r2SCAN+rVV10 run on Cs2O2 in Immm finished: volume of the conventional unit cell (Z = 2) = 203.4 Å³, volume per atom = 25.42 Å³
r2SCAN+U run on CrP2O7 in P2_1, No. 4 finished: volume of the conventional unit cell = 247.2 Å³, number of atoms in the cell = 20
PBE run on ZrSiN2O in Cc, No. 9 finished: volume of the conventional unit cell (Z = 4) = 313.0 Å³
r²SCAN run on lithium sulfide Li5S3 in I4/mmm, No. 139 finished: volume of the conventional unit cell = 529.9 Å³, number of formula units Z = 4
r²SCAN run on HfNbNiSi2 in C2/m finished: volume of the conventional unit cell = 296.0 Å³, number of formula units Z = 4
PBEsol run on strontium bismuth bromide Sr4BiBr5 in C2/m, No. 12 finished: volume of the conventional unit cell (20 atoms) = 753.2 Å³
PBE+D3 run on barium gadolinium zinc oxide BaGd2ZnO5 in Pnma, No. 62 finished: volume of the conventional unit cell = 513.0 Å³, number of atoms in the cell = 36
rev-vdW-DF2 run on SrGe2Br6 in C2/m, No. 12 finished: volume of the conventional unit cell (18 atoms) = 575.9 Å³
r²SCAN run on yttrium zinc gallium oxide YZnGaO4 in P1, No. 1 finished: volume of the conventional unit cell (Z = 3) = 258.1 Å³
r²SCAN run on zinc-blende InP finished: volume of the conventional unit cell = 205.3 Å³, number of atoms in the cell = 8, volume per atom = 25.66 Å³
PBEsol run on BaCuSn in P-6m2 finished: volume of the conventional unit cell (3 atoms) = 86.68 Å³
PBE+D3(BJ) run on intermetallic Cu3Bi in Fm-3m, No. 225 finished: volume of the conventional unit cell (16 atoms) = 253.7 Å³, volume per atom = 15.85 Å³